First-principles data

Task: estimate the r2SCAN result for Ca₂CoRu₃B₄ (calcium cobalt ruthenium boride) in C2, #5.
Answer: net moment m per formula unit 0.00 μB

Task: estimate the r²SCANh result for BaPb7Zr4Ti4O24 in Fmm2.
Answer: total spin moment per formula unit 0.00 μB